{"formula": "BaAgGe3", "sg": "I4mm", "xc": "r2SCAN meta-GGA", "volume of the conventional unit cell (Z = 2) [Å³]": 230.4}
{"formula": "Ni2CuPb", "sg": "Fm-3m", "xc": "GGA-PBEsol", "volume of the conventional unit cell [Å³]": 216.8, "number of atoms in the cell": 16, "volume per atom [Å³]": 13.55}
{"formula": "Zr5NbRu4", "sg": "P4/mmm", "xc": "r2SCAN meta-GGA", "volume of the conventional unit cell (10 atoms) [Å³]": 179.2}
{"formula": "Pb2ScNbO6", "sg": "P4/mmm", "xc": "r2SCAN meta-GGA", "volume of the conventional unit cell (Z = 1) [Å³]": 134.4, "volume per atom [Å³]": 13.44}
{"formula": "MoGeSi", "sg": "I4mm", "xc": "PET-OMat-S (machine-learned potential)", "volume of the conventional unit cell [Å³]": 86.63, "number of formula units Z": 2}
{"formula": "Na2SiTeO6", "sg": "R3", "xc": "r2SCAN meta-GGA", "volume of the conventional unit cell (hexagonal axes, Z = 3) [Å³]": 341.1}
{"formula": "Pb2CdO2Br2", "sg": "C2/m", "xc": "rVV10", "volume of the conventional unit cell (14 atoms) [Å³]": 332.3}
{"formula": "Ba3InO", "sg": "Pm-3m", "xc": "r2SCAN meta-GGA", "volume of the conventional unit cell [Å³]": 166.2, "number of formula units Z": 1, "volume per atom [Å³]": 33.25}
{"formula": "K4ICl3", "sg": "Pm-3m", "xc": "GGA-PBE", "volume of the conventional unit cell [Å³]": 292.5, "number of formula units Z": 1, "volume per atom [Å³]": 36.57}
{"formula": "CuGaGeS4", "sg": "I-4", "xc": "r2SCAN meta-GGA", "volume of the conventional unit cell (Z = 2) [Å³]": 282.4}
{"formula": "Zn2SSe", "sg": "R3m", "xc": "PET-OMat-S+D3(BJ) (machine-learned potential)", "volume of the conventional unit cell (hexagonal axes) [Å³]": 252.4, "number of formula units Z": 3, "volume per atom [Å³]": 21.03}
{"formula": "Ba2OI2", "sg": "Cmmm", "xc": "MACE-MPA-0+D3(BJ) (machine-learned potential)", "volume of the conventional unit cell (10 atoms) [Å³]": 345.1, "volume per atom [Å³]": 34.51}
{"formula": "FeC2N2Te2", "sg": "C2/m", "xc": "DFT-LDA", "volume of the conventional unit cell (Z = 2) [Å³]": 246.3}
{"formula": "Ba2CuO2Br", "sg": "R-3m", "xc": "r2SCAN meta-GGA", "volume of the conventional unit cell (hexagonal axes, 18 atoms) [Å³]": 470.1}
{"formula": "La2Cu3AuAl4", "sg": "P-4m2", "xc": "r2SCAN meta-GGA", "volume of the conventional unit cell (Z = 1) [Å³]": 192.1}
{"formula": "FeZrF6", "sg": "P-1", "xc": "r²SCAN+U", "volume of the conventional unit cell [Å³]": 124.3, "number of formula units Z": 1, "volume per atom [Å³]": 15.54}
{"formula": "SrPdO3", "sg": "P6322", "xc": "r²SCAN+D3(BJ)", "volume of the conventional unit cell (Z = 2) [Å³]": 150.3}
{"formula": "YAgSn", "sg": "P63mc", "xc": "SevenNet-0 (machine-learned potential)", "volume of the conventional unit cell [Å³]": 145.0, "number of atoms in the cell": 6}
{"formula": "IrCo2NiAl4", "sg": "P4/mmm", "xc": "GGA-PBEsol", "volume of the conventional unit cell (Z = 1) [Å³]": 95.75}
{"formula": "NiP", "sg": "Cmcm", "xc": "SevenNet-0 (machine-learned potential)", "volume of the conventional unit cell [Å³]": 101.1, "number of formula units Z": 4}
{"formula": "BaSnN2", "sg": "I-42d", "xc": "PET-OMAD-S (machine-learned potential)", "volume of the conventional unit cell (16 atoms) [Å³]": 292.5}
{"formula": "SrPbMo2O8", "sg": "I-4m2", "xc": "r2SCAN meta-GGA", "volume of the conventional unit cell (Z = 2) [Å³]": 407.0}
{"formula": "InGaO3", "sg": "C2/m", "xc": "SevenNet-l3i5 (machine-learned potential)", "volume of the conventional unit cell [Å³]": 240.3, "number of formula units Z": 4, "volume per atom [Å³]": 12.01}
{"formula": "SrAg", "sg": "Cmcm", "xc": "revTPSS", "volume of the conventional unit cell (8 atoms) [Å³]": 248.3}